Calculated properties

DFT (PBEsol) run on Zr3PdAl3Si2 in P-62m finished: volume of the unit cell = 150.1 Å³, number of atoms in the cell = 9
DFT (PBEsol) run on CrNi₁₂Sn₃ in #123 finished: volume of the unit cell (Z = 1) = 191.6 Å³, volume per atom = 11.97 Å³
DFT (PBEsol) run on TiWRhGa in Imm2 finished: volume of the unit cell (8 atoms) = 116.3 Å³
r2SCAN meta-GGA run on Pb₂ZrSnO₆ in #123 finished: volume of the unit cell (10 atoms) = 140.1 Å³
DFT (PBE) run on ordered CGe₂.₅Si₂.₅ in #156 finished: volume of the unit cell = 221.1 Å³, number of atoms in the cell = 12
TM run on GaS in #139 finished: volume of the unit cell (8 atoms) = 140.2 Å³, volume per atom = 17.53 Å³
DFT (PBE) run on defect chalcopyrite CdGa₂Se₄ in #82 finished: volume of the unit cell = 378.0 Å³, number of formula units Z = 2
r2SCAN meta-GGA run on Sr₃InN in #221 finished: volume of the unit cell = 147.3 Å³, number of atoms in the cell = 5
PET-OMAD-S (machine-learned potential) run on RbAg3Cl4 in Pm-3m finished: volume of the unit cell (Z = 1) = 187.8 Å³
DFT (PBEsol) run on ZrTaSiGe in #25 finished: volume of the unit cell = 136.6 Å³, number of atoms in the cell = 8
DFT (PBE) run on Ca₂P in #166 finished: volume of the unit cell (hexagonal axes) = 313.1 Å³, number of atoms in the cell = 9
DFT (PBEsol) run on RhNiAl₂ in #123 finished: volume of the unit cell (4 atoms) = 49.90 Å³
rVV10 run on Ta2AlC MAX phase in P63/mmc finished: volume of the unit cell (Z = 2) = 117.1 Å³
MACE-MPA-0 (machine-learned potential) run on Re₃P in #121 finished: volume of the unit cell = 447.8 Å³, number of formula units Z = 8, volume per atom = 13.99 Å³
MACE-MPA-0 (machine-learned potential) run on In₂GaAlO₆ in #187 finished: volume of the unit cell = 116.3 Å³, number of formula units Z = 1, volume per atom = 11.63 Å³
r2SCAN meta-GGA run on Sc₂AgZn in #51 finished: volume of the unit cell (8 atoms) = 153.7 Å³
r2SCAN meta-GGA run on SmTaO4 in P2/c finished: volume of the unit cell = 154.0 Å³, number of formula units Z = 2
MACE-MPA-0 (machine-learned potential) run on WSiC₂ in #115 finished: volume of the unit cell = 46.37 Å³, number of atoms in the cell = 4
r2SCAN meta-GGA run on Hf₂Hg in #139 finished: volume of the unit cell (Z = 2) = 129.1 Å³, volume per atom = 21.51 Å³
r2SCAN meta-GGA run on ZnAl₆SiP₈ in #156 finished: volume of the unit cell (Z = 1) = 323.5 Å³
MACE-MPA-0 (machine-learned potential) run on IrRu3Si4 in Pm finished: volume of the unit cell = 111.2 Å³, number of atoms in the cell = 8
PET-OMat-S (machine-learned potential) run on Ni₂MnGa in #139 finished: volume of the unit cell (Z = 2) = 96.54 Å³
PET-OMAD-S (machine-learned potential) run on TiVSi2 in P2/m finished: volume of the unit cell = 53.65 Å³, number of formula units Z = 1
r2SCAN+U run on LaVO₃ in #62 finished: volume of the unit cell = 242.8 Å³, number of formula units Z = 4
WC run on Ag finished: volume of the unit cell = 67.49 Å³, number of atoms in the cell = 4
r2SCAN+U run on MnGeO₃ in #70 finished: volume of the unit cell (80 atoms) = 875.2 Å³
r2SCAN meta-GGA run on Cs3CaCl5 in I4/mcm finished: volume of the unit cell = 1349 Å³, number of atoms in the cell = 36
r2SCAN+D3(BJ) run on C₁₆H₁₁BrO in #14 (remark: doubtful: the cell isn't fully relaxed) finished: volume of the unit cell (Z = 4) = 1191 Å³
rev-vdW-DF2 run on TiSn₃S₇Te in #156 finished: volume of the unit cell (12 atoms) = 277.1 Å³
r2SCAN meta-GGA run on ZrTi₂Ir₃ in #123 finished: volume of the unit cell = 94.44 Å³, number of formula units Z = 1
HSE06+D3 run on β-As₂Te₃ (remark: doubtful: two programs disagree under rVV10) finished: volume of the unit cell (hexagonal axes, Z = 3) = 410.7 Å³
PBEsol+D3(BJ) run on ordered In₀.₇₅Ga₀.₂₅P in #215 finished: volume of the unit cell = 190.2 Å³, number of atoms in the cell = 8